First-principles data

r²SCAN predicts that zircon-type ScAsO4 in I41/amd (at 300 K) has a cubic anharmonic force as a percentage of the harmonic force at classical thermal displacements of 14, a % of heat-carrying phonon scattering from 4ph processes of 7 and a percentage contribution of tunneling to thermal conductivity of 5.

r2SCAN+U gives NiZnGeO4 in P4122 a 1D u_rms(Zn) at 298 K of 0.070 Å, a 1D u_rms(Ni) at 298 K of 0.062 Å, a 1D u_rms(Ge) at 298 K of 0.056 Å and a 1D u_rms(O) at 298 K of 0.067 Å.